DFT results

tetragonal YbFe2Si2 in I4/mmm, No. 139 by DFT (r2SCAN) → ΔE_hull 0.0 meV per atom, cohesive energy 4.62 eV per atom, N(EF) 0.87 per eV per atom, bare linear specific-heat coefficient γb 10.25 mJ/(mol K²), volumetric mass density 7.41 g/cm³, formation energy with SOC -0.496 eV per atom
tetragonal LaIrPtGe2 in P4/nmm, No. 129 by DFT (r2SCAN) → ΔE_hull 0.0 meV per atom, cohesive energy 5.88 eV per atom, N(EF) 0.35 per eV per atom, bare linear specific-heat coefficient γb 4.05 mJ/(mol K²), volumetric mass density 11.75 g/cm³, formation energy with SOC -0.968 eV per atom
monoclinic La2Co2Si in C2/c, No. 15 by DFT (r2SCAN) → ΔE_hull 136 meV per atom, cohesive energy 4.67 eV per atom, N(EF) 0.30 per eV per atom, bare linear specific-heat coefficient γb 3.55 mJ/(mol K²), volumetric mass density 7.17 g/cm³
Sm2CdGe2 in P4/mbm by DFT (r2SCAN) → N(EF) 0.32 per eV per atom, bare linear specific-heat coefficient γb 3.75 mJ/(mol K²), volumetric mass density 7.91 g/cm³
tetragonal TiNb2Mn3 in P4/mmm, No. 123 by PBEsol+DMFT → electronic specific-heat coefficient γ 20.814 mJ/(mol K²)
cubic YHg in Pm-3m, No. 221 by DFT (r2SCAN) → CV at 50 K 31.6 J/(mol K), CV at 100 K 43.4 J/(mol K), CV at 200 K 48.0 J/(mol K), CV at 298 K 49.0 J/(mol K), CV at 600 K 49.6 J/(mol K), CV at 1000 K 49.8 J/(mol K)
BaGa2As2O7 in R32 by r2SCAN, harmonic → r2SCAN ratio of the top to the bottom of the first phonon gap (1 if gapless) 1.07, r2SCAN ZPE 63.6 meV per atom, r²SCAN-calculated S_vib at 298 K 300 J/(mol K)
tetragonal Hf2CrPt in P4/mmm, No. 123 by PBEsol+DMFT → electronic specific-heat coefficient γ 11.480 mJ/(mol K²)